Simulation summary

We ran r²SCAN+SOC on Ti3Co2Ni (P-3m1) and found that its magnetization due to electron spin is 0.06 T.
We ran r²SCAN on AlRu4Zr3 (R-3m) and found that its unscreened intraband plasma energy is 4.15 eV, its lowest bare plasma energy over all polarisations is 4.05 eV, its lowest plasmon excitation energy is 14.47 eV, its solar absorptance at zero transmittance is 48 %, its visible light transmittance of a 10 nm film is 20 % and its width of the energy range where the principal components of Re ε differ in sign is 0.00 eV.